{"formula": "CaPt3Al2", "sg": "P6/mmm", "xc": "PBEsol", "conventional cell volume [Å³]": 104.5, "number of atoms in the cell": 6, "volume per atom [Å³]": 17.41}
{"formula": "hexagonal Ti3Ir3Si2Ge", "sg": "P-6, hexagonal", "xc": "r2SCAN", "conventional cell volume [Å³]": 132.3, "number of atoms in the cell": 9, "volume per atom [Å³]": 14.70}
{"formula": "tetragonal TiTaRu2", "sg": "P4/mmm, tetragonal", "xc": "PET-OMat-S (machine-learned potential)", "conventional cell volume [Å³]": 61.06, "number of formula units Z": 1}
{"formula": "orthorhombic HfNb3Ta4Ge4", "sg": "Amm2, orthorhombic", "xc": "HSE06", "conventional cell volume (24 atoms) [Å³]": 418.2, "volume per atom [Å³]": 17.42}
{"formula": "orthorhombic LiMgMn2GeAs", "sg": "Pmm2, orthorhombic", "xc": "r2SCAN", "conventional cell volume [Å³]": 113.3, "number of formula units Z": 1}
{"formula": "rhombohedral TlPa3O8", "sg": "R-3m, rhombohedral", "xc": "r2SCAN+rVV10", "conventional cell volume (hexagonal axes, 36 atoms) [Å³]": 537.5}
{"formula": "monoclinic Rh3Pd2PtO6", "sg": "C2/m, monoclinic", "xc": "MACE-MPA-0 (machine-learned potential)", "conventional cell volume (Z = 2) [Å³]": 301.2}
{"formula": "ScCa2BiO6", "sg": "P4/mmm", "xc": "LDA", "conventional cell volume [Å³]": 134.3, "number of atoms in the cell": 10}
{"formula": "triclinic C11H8Cl2CuN2O", "sg": "P-1, triclinic", "xc": "r2SCAN+rVV10", "conventional cell volume [Å³]": 547.5, "number of atoms in the cell": 50}
{"formula": "Ge2Si7C3", "sg": "Cm", "xc": "r2SCAN", "conventional cell volume (Z = 2) [Å³]": 361.8}
{"formula": "Cr3GaC2", "sg": "P63/mmc", "xc": "PBEsol", "conventional cell volume (12 atoms) [Å³]": 120.4}
{"formula": "C", "sg": "Fd-3m", "xc": "optB88-vdW", "conventional cell volume (8 atoms) [Å³]": 46.88}